Computed values

[r2SCAN meta-GGA] orthorhombic Cu2ZnGeSe4 (copper zinc germanium selenide) (space group Fmm2): unit cell volume = 697.2 Å³, number of atoms in the cell = 32
[HSE06+D3] hexagonal K3Sb (potassium antimonide) (space group P63/mmc): unit cell volume = 315.4 Å³, number of atoms in the cell = 8
[SG4] orthorhombic Y8P4TeSe3 (space group Imm2): cell volume = 744.4 Å³, number of atoms in the cell = 32
[DFT (PBEsol)] orthorhombic Sr3Sb4 (space group Fdd2): volume of the conventional unit cell (Z = 8) = 1880 Å³